Simulation summary

diamond cubic elemental silicon | DFT (LDA) | cell volume V (8 atoms) 159.9 Å³ | volume per atom 19.98 Å³
Ga₃AlGeAs₂Se [Cm, No. 8] | DFT-PBEsol | volume of the conventional unit cell (Z = 2) 370.8 Å³